Computed values

Calculations on Cu1 K1 S1 (space group No. 63) with r2SCAN meta-GGA yield a unit-cell volume of 257.7 Å³ and a number of formula units Z of 4.

Calculations on La1 Mg1 Ni2 P2 (space group No. 164) with DFT-LDA yield a unit-cell volume (Z = 1) of 91.20 Å³ and a volume per atom of 15.20 Å³.

Calculations on Al1 In1 N4 Sc2 (space group No. 65) with r²SCAN+rVV10 yield a unit-cell volume (16 atoms) of 175.0 Å³.

Calculations on YAg2Ga2 (space group I4/mmm) with revTPSS yield a unit-cell volume of 191.0 Å³, a number of atoms in the cell of 10 and a volume per atom of 19.10 Å³.